[PET-MAD-S 1.6 (machine-learned potential)] Hf2NS in P4/mmm, tetragonal: cell volume V (Z = 1) = 57.09 Å³
[PBE+D3(BJ)] SnGeSe4 in P2/m, monoclinic: unit-cell volume (6 atoms) = 142.4 Å³
[PBEsol] Co2AlSi in Immm, orthorhombic: unit-cell volume = 86.03 Å³, number of formula units Z = 2, volume per atom = 10.75 Å³
[MACE-MPA-0+D3(BJ) (machine-learned potential)] CdHg3Br8 in Pmm2, orthorhombic: unit-cell volume = 399.8 Å³, number of atoms in the cell = 12
[PBE0] delafossite PdCrO2: unit-cell volume (hexagonal axes, Z = 3) = 134.2 Å³, volume per atom = 11.18 Å³
[r2SCAN+D4] β-Ga2Se3: cell volume = 494.0 Å³, number of atoms in the cell = 20
[r2SCAN] Mg3(SO4)2(SeO4) in Pnma: unit cell volume = 843.1 Å³, number of atoms in the cell = 72
[r2SCAN+rVV10+SOC] C4H6N2S2Sn in Pmmn, orthorhombic: volume of the conventional unit cell = 404.0 Å³, number of atoms in the cell = 30, volume per atom = 13.47 Å³
[r2SCAN+rVV10] Y2RuRhI in P63mc: cell volume V = 258.0 Å³, number of atoms in the cell = 10
[r2SCAN] CaAlO2 in P21/c, monoclinic: unit cell volume (Z = 12) = 604.3 Å³
[MACE-MPA-0 (machine-learned potential)] Pb2ZrSnO6 in Cm, monoclinic: cell volume V (Z = 2) = 296.3 Å³
[r2SCAN+rVV10] C7H5Cl2NO in Cc, monoclinic: unit cell volume = 758.4 Å³, number of formula units Z = 4, volume per atom = 11.85 Å³